Computed values

At the r²SCAN+rVV10 level, Ta2 Te3 [P2₁/m, #11] shows a λ_dip (reflectance) of 520 nm and a dip reflectivity R_dip of 35 %.